r²SCAN gives SrLaY<sub>2</sub>S<sub>4</sub> (strontium lanthanum yttrium sulfide) in P2/m a free-carrier plasma frequency of 4.52 eV, a Fermi-surface rms average of v$_{F}$ of 6.81 ×10⁵ m/s, an electrical resistivity times electron MFP of 17.3 ×10⁻¹⁶ Ω m², a smallest intraband plasma frequency of 4.36 eV, a maximum Drude plasma frequency of 4.70 eV and a ρλ product along the best axis of 16.4 ×10⁻¹⁶ Ω m².